First-principles data

Crystal, Space group, System, Theory, Remark, Result
cesium silver hafnium fluoride (CsAg₂HfF₈), No. 12, -, DFT-r2SCAN, -, EFG tensor eigenvalue Vzz for Cs -14.8 ×10²¹ V/m²; electric field gradient asymmetry η at the cesium nucleus 0.12; Cs quadrupolar coupling constant CQ (absolute value) 1.23 MHz; maximum cesium nuclear quadrupole resonance (NQR) frequency 0.262 MHz; EFG tensor eigenvalue Vzz for Ag 8.34 ×10²¹ V/m²; electric field gradient asymmetry η at the silver nucleus 0.39
"Fm-3m SrS(100) on F-43m TiNiSn(110), fit 2", -, -, r2SCAN+rVV10 with HSE06 band edges, -, valence-band edge of SrS above that of TiNiSn -2.41 eV; conduction-band edge of SrS above that of TiNiSn 0.413 eV
Pd4Zn2InSn, P4/mmm, -, DFT-r2SCAN, -, unscreened intraband plasma energy 7.69 eV; lowest unscreened intraband plasma energy over electric-field directions 7.50 eV; energy of the lowest-lying plasmon 12.18 eV; plasmonic FOM (−Re ε/Im ε) at 633 nm 2.1; solar absorptivity of the opaque material 26 %; daylight transmission at 10 nm thickness 63 %
sodium cerium bismuth sulfide (Na₄Ce₃BiS₈), No. 166, -, DFT-r2SCAN, -, magnetization M 0.06 Bohr magnetons per atom
Ta-Nb-Ir compound TaNbIr₆, No. 123, -, DFT-r2SCAN, -, σ_abs/V for a small spherical nanoparticle in water at λ = 400–700 nm 5.5 μm²/μm³; σ_abs/V for a small spherical nanoparticle in water at λ = 700–1350 nm 3.2 μm²/μm³
Mg6Pt2In, Immm, -, DFT-r2SCAN, -, average volume per atom 20.4 A^3/atom
Pr-Cu-Sn compound PrCuSn₂, No. 63, -, DFT-r2SCAN, -, occupation n_5d per Pr atom 2.3; Pr 5d-band center vs. EF (occupied states) -2.38 eV; occupation n_3d per Cu atom 9.7; Cu 3d-band center vs. EF (occupied states) -3.80 eV; occupation n_5s per Sn atom 1.4; Sn 5s-band center vs. EF (occupied states) -8.05 eV
zirconium cadmium gallium nitride (Zr₂₀Cd₇Ga₅N₁₂), No. 156, -, DFT-r2SCAN, -, magnetization M 0.00 Bohr magnetons per atom
niobium nickel selenide (NbNiSe₃), No. 11, -, r2SCAN+rVV10, -, interband imaginary permittivity ε″ at 3 eV 9.0; interband imaginary permittivity ε″ at 5 eV 6.1
Ba-Pt-Ga compound BaPtGa₃, No. 107, -, DFT-r2SCAN, -, B0 71 GPa
amorphous Hf2Si2O5N2, -, "O on N's site, mean over sites", DFT-HSE06, this method failed its lab check in oxides; a learned potential made the glass; only 3 of 6 sites gave a value, effective electron–electron correlation energy U (charge state 0) -0.06 eV
Y-Au-In compound YAu₆In₂, No. 12, -, DFT-r2SCAN, -, interband imaginary permittivity ε″ at 3 eV 10; interband imaginary permittivity ε″ at 5 eV 5.6
CeGdS3, Pnma, -, r2SCAN shifted to the HSE06 gap, -, theoretical onset energy in excess of the band gap Eg 0.13 eV; photon energy hν at the 10 per micron onset of direct absorption 3.58 eV; coefficient of direct absorption for 589 nm light 6.8 per μm; ideal solar cell efficiency for a 0.5 μm thick absorber with direct absorption only 27.0 %
magnesium mercury sulfide (MgHg₄S₅), No. 119, "vacant S site (VS), Wyckoff position 2c at (0, 0.5, 0.25)", r2SCAN+rVV10 with HSE06 band edges, further charges may be stable, ε(2+/0) − Ev 0.71 eV; Ec − ε(2+/0) 0.25 eV
magnesium titanium oxide (Mg₆TiO₈), No. 225, "O self-interstitial (Oᵢ), at the chemical potential limit most favorable to the defect", r2SCAN with HSE06 band edges, -, formation energy with the Fermi level at midgap 3.51 eV
α-TaBiO₄, -, at 300 kelvin, DFT-r2SCAN, -, κph 3.5 W/mK; lattice contribution to thermal conductivity in the isotopically pure limit 3.5 W/mK; lattice thermal conductivity including grain-boundary scattering (100 nm grains) 2.9 W/mK; thermal diffusivity of the lattice 1.5 mm²/s; isochoric volumetric heat capacity 2.36 MJ/(m³ K); anharmonic phonon line width in % of frequency (heat-capacity-weighted average) 2.8